- w-BN [P63mc], at 4 GPa: GGA-PBEsol C<sub>33</sub> 1084 GPa, C<sub>44</sub> 337.5 GPa, isotropic Poisson ratio (VRH) 0.129, polycrystalline longitudinal elastic wave velocity v<sub>l</sub> 16.21 km s⁻¹, polycrystalline shear wave velocity 10.59 km s⁻¹, Debye temperature from elastic constants 1920 K [expt.: BN (cubic, F-43m) at ambient pressure: Poisson's ratio = 0.15; BN (w-BN (wurtzite), P63mc) at ambient pressure: Debye temperature = 1460 K; BN (wurtzite, P63mc) at ambient pressure: longitudinal speed of sound = 16000 m/s (orientational average, inelastic X-ray scattering), transverse speed of sound = 11450 m/s (orientational average, inelastic X-ray scattering)]
- ordered Mg<sub>0.5</sub>Hg<sub>0.5</sub>Se [#156]: GGA-PBEsol C<sub>33</sub> 74.02 GPa, C<sub>44</sub> 11.53 GPa, isotropic Poisson ratio (VRH) 0.371, polycrystalline longitudinal elastic wave velocity v<sub>l</sub> 3.415 km s⁻¹, polycrystalline shear wave velocity 1.545 km s⁻¹, Debye temperature from elastic constants 171.6 K
- MgZnO2 [P-6m2]: GGA-PBEsol C<sub>33</sub> 223.0 GPa, C<sub>44</sub> 83.97 GPa, isotropic Poisson ratio (VRH) 0.339, polycrystalline longitudinal elastic wave velocity v<sub>l</sub> 6.862 km s⁻¹, polycrystalline shear wave velocity 3.385 km s⁻¹, Debye temperature from elastic constants 506.1 K
- 2H-YCuO<sub>2</sub> [#194]: DFT-LDA C<sub>33</sub> 307.8 GPa, C<sub>44</sub> 12.58 GPa, isotropic Poisson ratio (VRH) 0.382